Within DFT-r2SCAN, ordered In0.75Al0.25P (No. 215) is found to have a density of 4.23 g/cm³, an energy above competing phases of 9 meV/atom and a cohesive energy of 3.50 eV/atom.

RuRe4C3 (No. 187) was studied in DFT-r2SCAN, where its density equals 16.50 g/cm³, its energy above competing phases equals 158 meV/atom, its cohesive energy equals 7.33 eV/atom and its states at Fermi level equals 0.27 per eV per atom.

NdBiAl2O6 (Imm2) was studied in r²SCAN+rVV10, where its density equals 7.87 g/cm³ and its energy above competing phases equals 22 meV/atom.

In2SiO (No. 166) was studied in DFT-r2SCAN, where its density equals 5.952 g/cm³, its mean distance to the nearest neighbour equals 2.373 Å, its lattice constant a equals 3.692 Å, its lattice constant c equals 38.82 Å and its mean distance from the Si site to its 6 nearest neighbours equals 2.723 Å.

Sr4Ba3O7 (No. 166) was studied in DFT-r2SCAN, where its density equals 5.50 g/cm³, its energy above competing phases equals 23 meV/atom and its cohesive energy equals 5.22 eV/atom.

CuLa2 (No. 164) was studied in DFT-r2SCAN, where its density equals 6.268 g/cm³, its mean distance to the nearest neighbour equals 2.998 Å, its lattice constant a equals 3.814 Å, its lattice constant c equals 7.179 Å and its mean distance from the Cu site to its 6 nearest neighbours equals 2.998 Å.

Within DFT-r2SCAN, MgTi5B4N4 (R-3m) is found to have a density of 4.68 g/cm³, an energy above competing phases of 75 meV/atom, a cohesive energy of 6.35 eV/atom and a states at Fermi level of 0.32 per eV per atom.

Within DFT-r2SCAN, Pb4PtLi (No. 140) is found to have a density of 11.46 g/cm³, an energy above competing phases of 20 meV/atom, a cohesive energy of 3.32 eV/atom and a states at Fermi level of 0.38 per eV per atom.

Ba2Ag2Te3 (C2/m) was studied in r²SCAN+rVV10, where its density equals 6.27 g/cm³, its energy above competing phases equals 32 meV/atom and its cohesive energy equals 3.84 eV/atom.

SnPr2Sb4 (No. 71) was studied in DFT-r2SCAN, where its density equals 6.75 g/cm³, its energy above competing phases equals 100 meV/atom and its states at Fermi level equals 0.30 per eV per atom.

GaZr4C2 (No. 194) was studied in r²SCAN+rVV10, where its density equals 6.39 g/cm³, its energy above competing phases equals 83 meV/atom, its cohesive energy equals 6.85 eV/atom and its states at Fermi level equals 0.32 per eV per atom.

amorphous Co59B30Zr11 was studied in DFT-r2SCAN (remark: a learned potential made the glass), where its density equals 7.72 g/cm³.

ZrSi3S8 (No. 14) was studied in r²SCAN+rVV10, where its density equals 2.60 g/cm³, its energy above competing phases equals 11 meV/atom and its cohesive energy equals 4.76 eV/atom.

Within DFT-r2SCAN, ScRbF2BrCl (No. 139) is found to have a density of 3.229 g/cm³, a mean distance to the nearest neighbour of 2.435 Å, a lattice constant a of 5.742 Å, a lattice constant c of 17.70 Å, a mean distance from Cl to its nearest neighbour of 2.509 Å and a mean distance from Br to its nearest neighbour of 2.636 Å.

Within r²SCAN+rVV10, Mg30HgZnSe31 (Pm) is found to have a density of 4.43 g/cm³, an energy above competing phases of 35 meV/atom and a cohesive energy of 3.62 eV/atom.

MoTa2Ti3B4 (No. 38) was studied in DFT-r2SCAN, where its density equals 9.08 g/cm³, its energy above competing phases equals 53 meV/atom, its cohesive energy equals 6.72 eV/atom and its states at Fermi level equals 0.53 per eV per atom.